DFT results

1. YHf2N3 (P-3m1): r2SCAN, quasi-harmonic to first order, at constant pressure, with the electrons' part, if any CP (r²SCAN, T = 300 K) 121.8 J/(mol K)
2. Zr₃WFe₈ (R3m): r²SCAN formation energy relative to the convex hull 84 meV per atom, E_coh per atom 5.27 eV atom⁻¹, DOS at the Fermi level 0.60 per eV per atom, band value of the electronic specific heat coefficient 17.0 mJ/(mol K²), theoretical density 8.70 g/cc, formation energy with SOC -0.069 eV atom⁻¹
3. PtAl with nickel occupying 2 out of 12 platinum sites: r²SCAN volumetric change from elements to compound -6.90 %, formation energy -1.031 eV/atom, energy relative to competing phases 0.0068 eV/atom
4. amorphous Ni67Ca16P12W5: r²SCAN (remark: a learned potential made the glass) vibrational entropy (300 K) 3.73 k_B per atom, zero-point vibrational energy (ZPVE) 36.1 meV per atom
5. CeHO (P4/nmm): r²SCAN formation energy relative to the convex hull 0.0 meV per atom, E_coh per atom 5.42 eV atom⁻¹, DOS at the Fermi level 0.13 per eV per atom, band value of the electronic specific heat coefficient 0.93 mJ/(mol K²), theoretical density 5.92 g/cc
6. Co2Pt2Cu (Imm2): PBEsol+DMFT Sommerfeld coefficient 105.45 mJ/(mol K²)
7. NiAu₃ (I4/mmm): r²SCAN formation energy relative to the convex hull 99 meV per atom, E_coh per atom 3.63 eV atom⁻¹, DOS at the Fermi level 0.59 per eV per atom, band value of the electronic specific heat coefficient 5.60 mJ/(mol K²), theoretical density 17.03 g/cc, formation energy with SOC 0.080 eV atom⁻¹
8. nickel perchlorate (Ni(ClO₄)₂) (R3̄): r2SCAN+rVV10 constant-volume heat capacity at 50 K 33 J/(mol K), constant-volume heat capacity at 100 K 80 J/(mol K), constant-volume heat capacity at 200 K 136 J/(mol K), constant-volume heat capacity at 298 K 175 J/(mol K), constant-volume heat capacity at 600 K 234 J/(mol K), constant-volume heat capacity at 1000 K 257 J/(mol K)
9. ordered YMg₀.₅Zn₃.₅ (P4̄m2): r²SCAN formation energy relative to the convex hull 32 meV per atom, E_coh per atom 2.35 eV atom⁻¹, DOS at the Fermi level 0.53 per eV per atom, band value of the electronic specific heat coefficient 6.20 mJ/(mol K²), theoretical density 5.95 g/cc
10. NiPdSi (P-62m): r2SCAN, harmonic r2SCAN phonon entropy Sph(298 K) 84.3 J/(mol K), max. phonon frequency at q = 0 (r2SCAN, without NAC) 395 cm^-1, largest imaginary phonon frequency (r2SCAN, given as negative, 0 if none) 0 cm^-1, frequency of the lowest-lying optic mode at the Brillouin-zone centre (r²SCAN, imaginary taken as negative) 94 cm^-1, r²SCAN mean phonon frequency 219 cm^-1, vibrational zero-point energy at the r²SCAN level 40.7 meV per atom
11. SmBi₂O₄Br (P4/mmm): r²SCAN vibrational contribution to the entropy at 50 K 29.6 J/(mol K), vibrational contribution to the entropy at 100 K 81.6 J/(mol K), vibrational contribution to the entropy at 200 K 167.2 J/(mol K), vibrational contribution to the entropy at 298 K 231.2 J/(mol K), vibrational contribution to the entropy at 600 K 359.2 J/(mol K), vibrational contribution to the entropy at 1000 K 459.2 J/(mol K)
12. Ta₃Mo₅ (R3̄m): r²SCAN formation energy relative to the convex hull 22 meV per atom, E_coh per atom 6.67 eV atom⁻¹, DOS at the Fermi level 0.51 per eV per atom, band value of the electronic specific heat coefficient 9.52 mJ/(mol K²), theoretical density 12.96 g/cc, formation energy with SOC -0.176 eV atom⁻¹
13. LaGd₂Mg₃CdIn₂ (Amm2): r²SCAN formation energy relative to the convex hull 0.0 meV per atom, E_coh per atom 3.00 eV atom⁻¹, DOS at the Fermi level 0.43 per eV per atom, band value of the electronic specific heat coefficient 9.18 mJ/(mol K²), theoretical density 6.00 g/cc
14. Zr₂FeCo (P4/mmm): r²SCAN formation energy relative to the convex hull 53 meV per atom, E_coh per atom 5.37 eV atom⁻¹, DOS at the Fermi level 0.50 per eV per atom, band value of the electronic specific heat coefficient 4.72 mJ/(mol K²), theoretical density 7.52 g/cc
15. (110) Y₂CoAl surface (P4/mmm), 9.6 Å slab: PBEsol+DMFT Sommerfeld coefficient 16.916 mJ/(mol K²)
16. SnNbS₂ (P6₃/mmc): r²SCAN vibrational contribution to the entropy at 50 K 17.6 J/(mol K), vibrational contribution to the entropy at 100 K 43.6 J/(mol K), vibrational contribution to the entropy at 200 K 89.2 J/(mol K), vibrational contribution to the entropy at 298 K 122.8 J/(mol K), vibrational contribution to the entropy at 600 K 188.4 J/(mol K), vibrational contribution to the entropy at 1000 K 238.4 J/(mol K)
17. Ba₃Zn₂P₄ (C2/m): r2SCAN+rVV10 constant-volume heat capacity at 50 K 77.4 J/(mol K), constant-volume heat capacity at 100 K 148.5 J/(mol K), constant-volume heat capacity at 200 K 198.0 J/(mol K), constant-volume heat capacity at 298 K 211.5 J/(mol K), constant-volume heat capacity at 600 K 221.4 J/(mol K), constant-volume heat capacity at 1000 K 223.2 J/(mol K)
18. LaNiRuP₂ (I4̄m2): r²SCAN formation energy relative to the convex hull 67 meV per atom, E_coh per atom 5.38 eV atom⁻¹, DOS at the Fermi level 0.67 per eV per atom, band value of the electronic specific heat coefficient 7.90 mJ/(mol K²), theoretical density 7.00 g/cc
19. YMo2B6 (Immm): r²SCAN formation energy relative to the convex hull 82 meV per atom, E_coh per atom 6.36 eV atom⁻¹, DOS at the Fermi level 0.24 per eV per atom, band value of the electronic specific heat coefficient 5.04 mJ/(mol K²), theoretical density 6.17 g/cc
20. Nb₃MoRu₂ (P4/mmm): PBEsol+DMFT Sommerfeld coefficient 13.668 mJ/(mol K²)
21. Ca3Au3Zn (C2/m): r²SCAN formation energy relative to the convex hull 22 meV per atom, E_coh per atom 3.32 eV atom⁻¹, DOS at the Fermi level 0.48 per eV per atom, band value of the electronic specific heat coefficient 7.91 mJ/(mol K²), theoretical density 7.74 g/cc, formation energy with SOC -0.759 eV atom⁻¹
22. BaY3Pd (Pm-3m): PBEsol lowest zone-center optical phonon frequency (negative if imaginary) 16.86 cm^-1, direction-averaged CLTE at 300 K 5.908 ppm/°C, Grüneisen parameter at 300 K 0.644, CP(T = 300 K) 127.40 J/(mol K), entropy at 298.15 K 250.25 J/(mol K)
23. La6SiS3Cl2 (C2/m): r2SCAN+rVV10 formation energy relative to the convex hull 0.0 meV per atom, E_coh per atom 5.57 eV atom⁻¹, DOS at the Fermi level 0.53 per eV per atom, band value of the electronic specific heat coefficient 15.0 mJ/(mol K²), theoretical density 5.44 g/cc
24. amorphous In9Se91: r2SCAN+rVV10 (remark: a learned potential made the glass) vibrational entropy (300 K) 5.35 k_B per atom, zero-point vibrational energy (ZPVE) 23.7 meV per atom